Computed values

When ThIrCu (Pnma) is calculated with r²SCAN, the cell volume V (12 atoms) is 234.2 Å³.